When yttrium magnesium iron oxide (YMgFe2O6) in P1 is calculated with r2SCAN+U, the number of 4d electrons per yttrium atom in filled states is 1.2, the occupied Y 4d band centre relative to the VBM is -3.41 eV, the number of 3d electrons per iron atom in filled states is 5.7, the occupied Fe 3d band centre relative to the VBM is -5.77 eV, the number of 2p electrons per oxygen atom in filled states is 5.1 and the occupied O 2p band centre relative to the VBM is -2.82 eV.
We ran r²SCAN on a neutral B vacancy in Na4B2O5 in C2/c (B-rich) and found that its unrelaxed defect formation energy is 10.77 eV and its ΔM_net is 1 μ_B.
As measured, AgInMo2O8 (phase not stated) has an optical gap of 2.25 eV (powder, nanostructure, hydrothermal nanosheets, from absorption edge, UV-vis diffuse reflectance). When silver indium molybdenum oxide (AgInMo2O8) in P2/c is calculated with HSE, the calculated minimum direct band gap is 3.43 eV, the calculated electronic band gap E_g with SOC included is 3.29 eV, the D_calc is 5.94 g/cc and the formation energy ΔE_cp relative to the most competing phases is 39 meV/atom.
When C18H14N4S3 in C2/c is calculated with r2SCAN+rVV10, the m_e* is 11.00 m0.
We ran r²SCAN on the (01-12) surface of PdHfF6 in R-3 (ending in F over 2 F, from the bulk band edges) and found that its surface ionization potential (IP) is 8.50 eV.
When Heusler SnMnCu2 is calculated with r²SCAN, the G is 31 GPa and the E-modulus is 84 GPa.
We ran r²SCAN on rubidium potassium indium oxide (RbKIn2O2) in Cm and found that its E_f is -1.25 eV/atom.
We ran r²SCAN on cesium strontium fluoride (Cs2SrF4) in Pbam and found that its D_calc is 4.27 g/cc, its formation energy ΔE_cp relative to the most competing phases is 37 meV/atom and its cohesive energy E_c is 4.37 eV/atom.